ZrV2S2Se4 (C2/m, #12); PBEsol+DMFT; electronic heat capacity coefficient γ 34.668 mJ/(mol K²)
Y2CuZn3Ga4 (P-4m2, #115); r2SCAN; energy above hull 31 meV/atom; cohesive energy 3.28 eV/atom; states at Fermi level 0.32 per eV per atom; unenhanced Sommerfeld coefficient 7.5 mJ/(mol K²); density 6.74 g/cm³
BaMgBiF (P4/nmm); r²SCAN+rVV10; vibrational entropy (50 K) 24.0 J/(mol K); vibrational entropy (100 K) 60.8 J/(mol K); vibrational entropy (200 K) 116.4 J/(mol K); vibrational entropy (298 K) 153.6 J/(mol K); vibrational entropy (600 K) 221.2 J/(mol K); vibrational entropy (1000 K) 272.0 J/(mol K)
CuIn (P6/mmm, #191); r2SCAN; energy above hull 0.0 meV/atom; cohesive energy 3.21 eV/atom; states at Fermi level 0.32 per eV per atom; unenhanced Sommerfeld coefficient 1.54 mJ/(mol K²); density 8.07 g/cm³
Hf5Ti3Mo6 (Pm); PBEsol+DMFT; electronic heat capacity coefficient γ 52.22 mJ/(mol K²)
non-crystalline Sb-Se-Ge (33 at.% Se and 30 at.% Ge, balance Sb); r²SCAN+rVV10 (remark: a learned potential made the glass); vibrational entropy at 300 K 5.11 k_B per atom; zero-point energy 24.0 meV/atom
HfNb2TaC4 (Pmmm, #47); PBEsol+DMFT; electronic heat capacity coefficient γ 7.560 mJ/(mol K²)
Sc2Pt2Ga3Sn (Cm); r2SCAN; energy above hull 39 meV/atom; cohesive energy 4.78 eV/atom; states at Fermi level 0.25 per eV per atom; unenhanced Sommerfeld coefficient 4.72 mJ/(mol K²); density 9.43 g/cm³; formation energy with spin-orbit coupling -0.875 eV/atom